{"compound": "TiPoO4", "space_group": "P2/c", "method": "r2SCANh", "net magnetization [Bohr magnetons per atom]": 0.00}
{"compound": "Ga5As2PS3", "space_group": "Pmm2", "method": "r2SCAN + spin-orbit coupling", "intrinsic σ/τ at 900 K [×10¹⁸ per Ω m s]": 0.00031}
{"compound": "Ru6TaSc5", "space_group": "Cmmm", "method": "DFT-r2SCAN", "volume [Å³ per atom]": 16.1}
{"compound": "Al2Sr", "space_group": "Imma", "method": "DFT-r2SCAN", "phonon energy at which the cumulative resistivity at 77 K reaches 50% of its total [meV]": 16}